At the r2SCAN+rVV10 level, Ba2GeSe4 (P21/m, no. 11) shows a vib. entropy (50 K) of 57.4 J/(mol K), a vib. entropy (100 K) of 133.7 J/(mol K), a vib. entropy (200 K) of 236.6 J/(mol K), a vib. entropy (298 K) of 302.4 J/(mol K), a vib. entropy (600 K) of 422.1 J/(mol K) and a vib. entropy (1000 K) of 511.0 J/(mol K).
According to r²SCAN, Au2AgCu (I4/mmm, no. 139) has an energy above hull (E_hull) of 45 meV per atom, a cohesive energy (E_coh) of 3.43 eV/atom, a DOS(EF) of 0.26 per eV per atom, a γ_bare of 2.44 mJ/(mol K²), a density ρ of 14.65 g/cm³ and a formation enthalpy with spin-orbit coupling of -0.031 eV/atom.
According to r²SCAN, Ru4NbTa5 (C2/m, no. 12) has an energy above hull (E_hull) of 55 meV per atom, a cohesive energy (E_coh) of 7.47 eV/atom, a DOS(EF) of 0.70 per eV per atom, a γ_bare of 16.6 mJ/(mol K²), a density ρ of 14.49 g/cm³ and a formation enthalpy with spin-orbit coupling of -0.343 eV/atom.
At the PBEsol+DMFT level, Al2CoY (Cmcm, no. 63) (+0.5% [100] uniaxial strain) shows a Sommerfeld parameter γ of 9.356 mJ/(mol K²).
As measured, Ti2S3 (cubic, Fd-3m) has a density of 3.584 g/cm³. According to r²SCAN, Ti2S3 (C2/c, no. 15) has an energy above hull (E_hull) of 47 meV per atom, a cohesive energy (E_coh) of 5.24 eV/atom, a DOS(EF) of 0.56 per eV per atom, a γ_bare of 6.60 mJ/(mol K²) and a density ρ of 3.65 g/cm³.
According to r²SCAN, AlCuPdMg (F-43m, no. 216) has an energy above hull (E_hull) of 35 meV per atom, a cohesive energy (E_coh) of 3.84 eV/atom, a DOS(EF) of 0.28 per eV per atom, a γ_bare of 2.64 mJ/(mol K²) and a density ρ of 6.39 g/cm³.
According to r2SCAN+rVV10, MnSe2 (R-3m, no. 166) has an energy above hull (E_hull) of 6 meV per atom, a cohesive energy (E_coh) of 3.63 eV/atom, a DOS(EF) of 0.25 per eV per atom, a γ_bare of 1.74 mJ/(mol K²) and a density ρ of 5.48 g/cm³.
According to r²SCAN, Ti8In4BN3 (P-3m1) has an energy above hull (E_hull) of 37 meV per atom, a cohesive energy (E_coh) of 5.24 eV/atom, a DOS(EF) of 0.58 per eV per atom, a γ_bare of 21.9 mJ/(mol K²) and a density ρ of 6.27 g/cm³.
At the r²SCAN level, In2CuY (I4/mmm, no. 139) shows an energy above hull (E_hull) of 20 meV per atom, a cohesive energy (E_coh) of 3.65 eV/atom, a DOS(EF) of 0.28 per eV per atom, a γ_bare of 2.60 mJ/(mol K²) and a density ρ of 7.42 g/cm³.
At the r²SCAN level, SnZn4Pd3La2 (P-4m2, no. 115) shows an energy above hull (E_hull) of 70 meV per atom, a cohesive energy (E_coh) of 3.57 eV/atom, a DOS(EF) of 0.56 per eV per atom, a γ_bare of 13.1 mJ/(mol K²), a density ρ of 8.07 g/cm³ and a formation enthalpy with spin-orbit coupling of -0.636 eV/atom.
At the r²SCAN level, MgCuBi (P63mc) shows an energy above hull (E_hull) of 108 meV per atom, a cohesive energy (E_coh) of 2.70 eV/atom, a DOS(EF) of 0.18 per eV per atom, a γ_bare of 1.26 mJ/(mol K²), a density ρ of 7.69 g/cm³ and a formation enthalpy with spin-orbit coupling of -0.044 eV/atom.
According to r²SCAN, RhNi2Co (I4/mmm, no. 139) has an energy above hull (E_hull) of 10 meV per atom, a cohesive energy (E_coh) of 4.87 eV/atom, a DOS(EF) of 0.74 per eV per atom, a γ_bare of 6.96 mJ/(mol K²) and a density ρ of 9.97 g/cm³.